When monoclinic Ag2Hg2US6 (space group C2/m) is calculated with r2SCAN+rVV10 shifted to the HSE06 gap, the theoretical onset above band gap is 0.04 eV, the onset of direct absorption at 10 per μm is 1.66 eV, the direct absorption at 589 nm is 26 per μm and the efficiency of an ideal solar cell 0.5 μm thick by direct absorption is 29.4 %. When BaPdPtO6 (space group P312) is calculated with r2SCAN shifted to the HSE06 gap, the theoretical onset above band gap is 0.26 eV, the onset of direct absorption at 10 per μm is 1.29 eV and the efficiency of an ideal solar cell 0.5 μm thick by direct absorption is 23.9 %. We ran r2SCAN+rVV10 shifted to the HSE06 gap on La4CoCl5 (space group C2/m) and found that its theoretical onset above band gap is 0.42 eV, its onset of direct absorption at 10 per μm is 1.10 eV, its direct absorption at 589 nm is 19 per μm and its efficiency of an ideal solar cell 0.5 μm thick by direct absorption is 10.9 %. When Cs<sub>3</sub>RbAg<sub>2</sub>As<sub>2</sub> (space group Pm) is calculated with r2SCAN+rVV10 shifted to the HSE06 gap, the theoretical onset above band gap is 0.26 eV, the onset of direct absorption at 10 per μm is 2.33 eV, the direct absorption at 589 nm is 1.8 per μm and the efficiency of an ideal solar cell 0.5 μm thick by direct absorption is 22.7 %. We ran r2SCAN+U shifted to the HSE06 gap on Zn2WO4 (space group C2/c) and found that its theoretical onset above band gap is 0.03 eV, its onset of direct absorption at 10 per μm is 2.26 eV, its direct absorption at 589 nm is 5.8 per μm and its efficiency of an ideal solar cell 0.5 μm thick by direct absorption is 24.0 %. We ran r2SCAN+rVV10 shifted to the HSE06 gap on SbPSe3 (space group Pnma) and found that its theoretical onset above band gap is 0.34 eV, its onset of direct absorption at 10 per μm is 1.47 eV, its direct absorption at 589 nm is 48 per μm and its efficiency of an ideal solar cell 0.5 μm thick by direct absorption is 18.5 %. When monoclinic Sr2PtSbO6 (space group C2/m) is calculated with r2SCAN shifted to the HSE06 gap, the theoretical onset above band gap is 0.17 eV, the onset of direct absorption at 10 per μm is 2.09 eV and the efficiency of an ideal solar cell 0.5 μm thick by direct absorption is 20.2 %. We ran r2SCAN+rVV10 shifted to the HSE06 gap on C4H12I5N (space group C2/c) and found that its theoretical onset above band gap is 0.00 eV, its onset of direct absorption at 10 per μm is 2.03 eV and its efficiency of an ideal solar cell 0.5 μm thick by direct absorption is 23.8 %. When Tl2VBr4Cl2 (space group C2/m) is calculated with r2SCAN+U+rVV10 shifted to the HSE06 gap, the theoretical onset above band gap is 0.14 eV, the onset of direct absorption at 10 per μm is 2.15 eV, the direct absorption at 589 nm is 7.7 per μm and the efficiency of an ideal solar cell 0.5 μm thick by direct absorption is 22.8 %. When NiPd<sub>2</sub>F<sub>8</sub> (space group C2/m) is calculated with r2SCAN+U shifted to the HSE06 gap, the theoretical onset above band gap is 0.04 eV, the onset of direct absorption at 10 per μm is 2.68 eV, the direct absorption at 589 nm is 0.00 per μm and the efficiency of an ideal solar cell 0.5 μm thick by direct absorption is 9.8 %. When Ba<sub>3</sub>CaRuO<sub>6</sub> (space group R-3c) is calculated with r2SCAN shifted to the HSE06 gap, the theoretical onset above band gap is 0.14 eV, the onset of direct absorption at 10 per μm is 4.10 eV, the direct absorption at 589 nm is 0.95 per μm and the efficiency of an ideal solar cell 0.5 μm thick by direct absorption is 9.0 %. We ran r2SCAN+rVV10 shifted to the HSE06 gap on AgTcH<sub>2</sub>F<sub>8</sub> (space group P-1) and found that its theoretical onset above band gap is 0.37 eV, its onset of direct absorption at 10 per μm is 2.13 eV, its direct absorption at 589 nm is 3.5 per μm and its efficiency of an ideal solar cell 0.5 μm thick by direct absorption is 14.4 %. We ran r2SCAN+rVV10 shifted to the HSE06 gap on Cs<sub>2</sub>RbPtO<sub>2</sub> (space group Pnnm) and found that its theoretical onset above band gap is 0.09 eV, its onset of direct absorption at 10 per μm is 1.72 eV, its direct absorption at 589 nm is 0.40 per μm and its efficiency of an ideal solar cell 0.5 μm thick by direct absorption is 13.2 %. We ran r2SCAN+rVV10 shifted to the HSE06 gap on GaAl<sub>2</sub>SnSe<sub>6</sub> (space group C2/c) and found that its theoretical onset above band gap is 0.16 eV, its onset of direct absorption at 10 per μm is 0.69 eV, its direct absorption at 589 nm is 8.1 per μm and its efficiency of an ideal solar cell 0.5 μm thick by direct absorption is 6.8 %. We ran r2SCAN+rVV10 shifted to the HSE06 gap on Sr<sub>3</sub>Ca<sub>2</sub>Bi<sub>4</sub> (space group P2<sub>1</sub>/c) and found that its theoretical onset above band gap is 0.25 eV, its onset of direct absorption at 10 per μm is 1.92 eV, its direct absorption at 589 nm is 15 per μm and its efficiency of an ideal solar cell 0.5 μm thick by direct absorption is 5.7 %. When Rb<sub>2</sub>GeP<sub>2</sub> (space group Ibam) is calculated with r2SCAN+rVV10 shifted to the HSE06 gap, the theoretical onset above band gap is 0.43 eV, the onset of direct absorption at 10 per μm is 2.56 eV, the direct absorption at 589 nm is 0.00 per μm and the efficiency of an ideal solar cell 0.5 μm thick by direct absorption is 12.5 %. We ran r2SCAN+rVV10 shifted to the HSE06 gap on VN<sub>3</sub>S<sub>2</sub>Cl<sub>2</sub> (space group P-1) and found that its theoretical onset above band gap is 0.07 eV, its onset of direct absorption at 10 per μm is 3.18 eV, its direct absorption at 589 nm is 9.4 per μm and its efficiency of an ideal solar cell 0.5 μm thick by direct absorption is 25.2 %. We ran r2SCAN+rVV10 shifted to the HSE06 gap on ZnInAlTe2Se2 (space group C2) and found that its theoretical onset above band gap is 0.24 eV, its onset of direct absorption at 10 per μm is 2.57 eV, its direct absorption at 589 nm is 0.98 per μm and its efficiency of an ideal solar cell 0.5 μm thick by direct absorption is 19.8 %. When Te (space group P63mc) is calculated with r2SCAN+rVV10 shifted to the HSE06 gap, the theoretical onset above band gap is 0.25 eV, the onset of direct absorption at 10 per μm is 0.81 eV, the direct absorption at 589 nm is 140 per μm and the efficiency of an ideal solar cell 0.5 μm thick by direct absorption is 7.4 %. When Ba8Sb4OF2 (space group I4/mmm) is calculated with r2SCAN+rVV10 shifted to the HSE06 gap, the theoretical onset above band gap is 0.28 eV, the onset of direct absorption at 10 per μm is 2.38 eV, the direct absorption at 589 nm is 5.8 per μm and the efficiency of an ideal solar cell 0.5 μm thick by direct absorption is 24.8 %. When Rb2Pb2Te2Se (space group C2/m) is calculated with r2SCAN shifted to the HSE06 gap + SOC, the theoretical onset above band gap is 0.17 eV, the onset of direct absorption at 10 per μm is 1.68 eV, the direct absorption at 589 nm is 13 per μm and the efficiency of an ideal solar cell 0.5 μm thick by direct absorption is 23.6 %. When C<sub>30</sub>H<sub>36</sub>S<sub>4</sub> (space group P-1) is calculated with r2SCAN+rVV10 shifted to the HSE06 gap, the theoretical onset above band gap is 0.03 eV, the onset of direct absorption at 10 per μm is 2.23 eV, the direct absorption at 589 nm is 0.00 per μm and the efficiency of an ideal solar cell 0.5 μm thick by direct absorption is 13.7 %. We ran r2SCAN shifted to the HSE06 gap on Ge<sub>2</sub>TeSe (space group R-3m) and found that its theoretical onset above band gap is 0.02 eV, its onset of direct absorption at 10 per μm is 0.95 eV, its direct absorption at 589 nm is 160 per μm and its efficiency of an ideal solar cell 0.5 μm thick by direct absorption is 16.1 %. When K<sub>2</sub>PuTiTe<sub>4</sub> (space group P2/m) is calculated with r2SCAN+rVV10 shifted to the HSE06 gap, the theoretical onset above band gap is 0.45 eV, the onset of direct absorption at 10 per μm is 1.65 eV, the direct absorption at 589 nm is 15 per μm and the efficiency of an ideal solar cell 0.5 μm thick by direct absorption is 19.3 %. We ran r2SCAN shifted to the HSE06 gap on AgPdO<sub>2</sub> (space group P2/m) and found that its theoretical onset above band gap is 0.57 eV, its onset of direct absorption at 10 per μm is 2.06 eV, its direct absorption at 589 nm is 12 per μm and its efficiency of an ideal solar cell 0.5 μm thick by direct absorption is 16.4 %. We ran r2SCAN+U+rVV10 shifted to the HSE06 gap on Mn<sub>2</sub>PdCl<sub>8</sub> (space group C2/m) and found that its theoretical onset above band gap is 0.03 eV, its onset of direct absorption at 10 per μm is 2.00 eV and its efficiency of an ideal solar cell 0.5 μm thick by direct absorption is 22.8 %. We ran r2SCAN shifted to the HSE06 gap + SOC on Y<sub>2</sub>Ag<sub>3</sub>BiS<sub>6</sub> (space group C2/m) and found that its theoretical onset above band gap is 0.42 eV, its onset of direct absorption at 10 per μm is 2.19 eV, its direct absorption at 589 nm is 5.1 per μm and its efficiency of an ideal solar cell 0.5 μm thick by direct absorption is 17.1 %. We ran r2SCAN+U+rVV10 shifted to the HSE06 gap on Na<sub>2</sub>InVCl<sub>6</sub> (space group P1) and found that its theoretical onset above band gap is 0.07 eV, its onset of direct absorption at 10 per μm is 1.96 eV, its direct absorption at 589 nm is 21 per μm and its efficiency of an ideal solar cell 0.5 μm thick by direct absorption is 19.0 %. We ran r2SCAN+U shifted to the HSE06 gap on Li<sub>3</sub>MnCl<sub>6</sub> (space group P2<sub>1</sub>/c) and found that its theoretical onset above band gap is 0.41 eV, its onset of direct absorption at 10 per μm is 2.67 eV, its direct absorption at 589 nm is 0.00 per μm and its efficiency of an ideal solar cell 0.5 μm thick by direct absorption is 10.6 %. When NaThON (space group R-3m) is calculated with r2SCAN shifted to the HSE06 gap, the theoretical onset above band gap is 1.34 eV, the onset of direct absorption at 10 per μm is 4.62 eV, the direct absorption at 589 nm is 0.00 per μm and the efficiency of an ideal solar cell 0.5 μm thick by direct absorption is 0.7 %. When Rb<sub>2</sub>NpSnTe<sub>4</sub> (space group P2/m) is calculated with r2SCAN+rVV10 shifted to the HSE06 gap, the theoretical onset above band gap is 0.00 eV, the direct absorption at 589 nm is 8.5 per μm and the efficiency of an ideal solar cell 0.5 μm thick by direct absorption is 17.1 %. We ran r2SCAN+rVV10 shifted to the HSE06 gap on Tl<sub>3</sub>TbEr<sub>2</sub>Se<sub>6</sub> (space group C2/m) (remark: 4f levels left out) and found that its theoretical onset above band gap is 1.24 eV, its onset of direct absorption at 10 per μm is 3.41 eV, its direct absorption at 589 nm is 0.00 per μm and its efficiency of an ideal solar cell 0.5 μm thick by direct absorption is 3.4 %.